Computed values

| Formula | Symmetry | System | Functional | Remark | Result |
|---|---|---|---|---|---|
| tetragonal Zn₂CuPt | I4/mmm | - | r²SCAN | - | states at Fermi level with spin-orbit coupling 0.29 per eV per atom; cohesive energy with spin-orbit coupling 3.38 eV/atom |
| Li2PbVCl6 | R3 | - | HSE06 | - | calculated band gap 3.8 eV |
| hexagonal Bi₃Ga₃Y₁₀ | P6̄2m | - | r²SCAN | - | log moment slope with log volume 5.12; hydrostatic bulk modulus 62.3 GPa |
| orthorhombic Cu₂V₃Ta | Amm2 | - | PET-OMAD-S (machine-learned potential) | - | volume 13 Å³ per atom |
| trigonal PtSn₃S₅Se₃ | P3m1 | - | HSE06+D3(BJ) | - | calculated widest gap near the Fermi level 1.049 eV; calculated gap between filled and empty levels 1.049 eV |
| triclinic CuBiCsF₆ | P1 | - | r²SCAN | - | electron density of states mass 7.1 m_e; effective density of conduction states at 300 K 4.8e+20 per cm³; distance to the next conduction band of its spin 2.45 eV; distance to the conduction bottom of the other spin 2.51 eV; hole density of states mass 18 m_e; effective density of valence states at 300 K 2e+21 per cm³ |
| La4GeAs2Te | P2/m | - | r2SCAN+rVV10 | - | elastic constant (C11) 116 GPa; elastic constant (C12) 35.7 GPa; elastic constant (C13) 46.9 GPa; elastic constant (C22) 109 GPa; elastic constant (C23) 49.1 GPa; elastic constant (C33) 99.4 GPa |
| tetragonal V₅CdRb₄O₁₅Cl | P4 | - | r²SCAN | without LO-TO splitting | highest zone-center phonon frequency 1038 cm⁻¹ |
| monoclinic Ta₂Mn₂O₇ | C2/m | at a temperature of 300 K | r2SCAN+U | - | cubic forces at classical thermal displacements percent of harmonic 15; four phonon percent of heat carrying phonons scattering 19; tunnelling percent of conductivity 23 |
| tetragonal copper(I) sulfide | - | - | r²SCAN | signs depend on the cell's orientation | electrons' part of the Pockels coefficient (r41) 0.00 pm/V |
| Ba3SrAm2Ir2O12 | P-4 | - | r²SCAN | - | field gradient Vzz (Sr) -3.70 ×10²¹ V/m²; field gradient's asymmetry (Sr) 0.00; quadrupole coupling size (Sr) 27.3 MHz; highest NQR line (Sr) 4.55 MHz |
| orthorhombic Cd₂MgSe₃ (010) surface | Imm2 | - | r²SCAN | - | surface energy 0.4 J/m² |